Simulation summary

Crystal & Symmetry & Method & Unit cell volume [Å³] & Number of atoms in the cell \\
\hline
Ba$_{3}$Dy$_{2}$P$_{4}$S$_{16}$ & Pbcn & PBE0 & 2549 & 100 \\